film of orthorhombic PbZrO3(001) on orthorhombic SrSnO3(010)
functional: r2SCAN+rVV10 with HSE06 band edges
valence band offset of PbZrO3 with respect to SrSnO3: 1.03 eV
conduction band offset of PbZrO3 with respect to SrSnO3: 0.99 eV

LaPd4Pt2 (I4/mmm), (1 0 0) slab, outermost layer 2 Pd, subsurface LaPt2
functional: r²SCAN
mean of the two principal surface stresses (tension positive): 2.1 N/m

ordered Cd0.25Zn0.75S (P-43m), free holes
functional: r2SCAN + spin-orbit coupling
S at carrier concentration 1e+18 cm⁻³ and T = 900 K: 754 uV/K
S at carrier concentration 1e+19 cm⁻³ and T = 900 K: 556 uV/K
S at carrier concentration 1e+20 cm⁻³ and T = 900 K: 359 uV/K
S at carrier concentration 1e+21 cm⁻³ and T = 900 K: 173 uV/K

Bi3NpRb3S8 (R-3m)
functional: r2SCAN+rVV10
total magnetic moment per atom: 0.0 μ_B/atom

LaNiPtAl2 (P4/nmm)
functional: r²SCAN
ρλ product along the least favorable axis: 29.3 ×10⁻¹⁶ Ω m²

WRe3 (P63/mmc)
functional: r²SCAN
total magnetic moment per atom: 0.0 μ_B/atom

OsSi2 (C2/m)
functional: HSE06 + spin-orbit coupling
Seebeck coeff. (intrinsic, 3rd most conductive direction, 300 K): -190 uV/K
Seebeck coeff. (intrinsic, 3rd most conductive direction, 600 K): -153 uV/K
Seebeck coeff. (intrinsic, 3rd most conductive direction, 900 K): -135 uV/K

AgF6LiTi (P-31c)
functional: r2SCAN shifted to the HSE06 gap
RI (long-wavelength limit): 1.61
high-frequency dielectric constant: 2.60
n at 589 nm: 1.65
optical birefringence (λ → ∞): 0.013
refractive-index anisotropy at 589 nm: 0.020
Abbe number: 25

CrCuS4Ta (Imma)
functional: HSE06
theoretical band gap: 0.0 eV

La6Al2Ge (P-62m)
functional: r²SCAN
magnetic polarization J: 0.16 T
spin polarisation at the Fermi level: 67 %

AuSnY (P6_3mc)
functional: r²SCAN
highest lattice vibrational frequency: 184 cm-1
mean vibrational frequency: 115 cm-1
θD (from mean phonon frequency): 221 K
widest phononic band gap: 7 cm-1
ZPE: 21.4 meV atom⁻¹
gravimetric heat capacity at constant volume (298 K): 0.180 J g⁻¹ K⁻¹

Co3FeMo2 (P6_3/mmc)
functional: r²SCAN
magnetic polarization J: 1.22 T
spin polarisation at the Fermi level: -37 %